Q: What does r²SCAN+rVV10 give for triclinic C11H14N4O5 in P-1?
A: The energy of formation is -0.4 eV/atom.

Q: What does DFT-r2SCAN give for tetragonal CrFe2Ni in I4/mmm?
A: The magnetisation is 0.63 T and the spin polarisation at Fermi level is -39 %.

Q: What does MACE-MPA-0 (machine-learned potential) give for orthorhombic MnFe2B4 in Immm?
A: The energy of formation is -0.4 eV/atom.

Q: What does CHGNet 0.3.0 (machine-learned potential) give for cubic Sr2NiTaO6 in Fm-3m (remark: without LO-TO splitting)?
A: The top optical phonon is 843 cm-1.

Q: What does r²SCAN+SOC give for hexagonal Zr2Co3Ga in P63/mmc?
A: The magnetic anisotropy constant is -1.81 MJ/m³ and the magnetic anisotropy energy is -0.33 meV per magnetic atom.

Task: estimate the r²SCAN+rVV10 result for Cmcm YGe(010) on Cmce BaB2Se6(001) (remark: this method failed a lab check: work of separation).
Answer: work of separation 1.47 J/m²

Task: estimate the r²SCAN+rVV10 shifted to the HSE06 gap result for monoclinic Na2CeSb2S6 in C2/m.
Answer: refractive index at 589 nm (nearly perpendicular to the ab plane) 2.65, refractive index at 589 nm (along b) 3.15 and refractive index at 589 nm (at 4° from a) 3.57

Task: estimate the r²SCAN+rVV10 result for triclinic Ag2AsPSe4 in P1.
Answer: electrons per atom (filled shells, Se 4p) 4.4 and band centre from the valence band top (filled shells, Se 4p) -2.94 eV

Q: What does r²SCAN+rVV10 give for Pm-3m CsBr(100) grown on Pm-3m SrTiO3(100)?
A: The work of separation is 0.264 J/m², the shortest distance across is 2.77 Å and the interface dipole is -0.0250 eV.

Task: estimate the r²SCAN+SOC result for tetragonal NaZn2BO4 in I-42m.
Answer: valence spin splitting 0.00 meV and conduction spin splitting 0.00 meV

Q: What does DFT-HSE06 give for orthorhombic BaCu(CO3)F2 in Pbcm?
A: The calculated least direct gap is 3.99 eV.

Q: What does DFT-r2SCAN give for calcite-type LuBO3 (at a temperature of 600 K)?
A: The lattice thermal conductivity is 4.4 W/(m K), the isotopically pure lattice thermal conductivity is 4.5 W/(m K), the lattice thermal conductivity in 100 nm grains is 3.2 W/(m K), the lattice thermal diffusivity is 1.4 mm²/s, the isochoric heat capacity is 3.14 MJ/(m³ K) and the heat capacity weighted anharmonic linewidth percent of frequency is 3.5.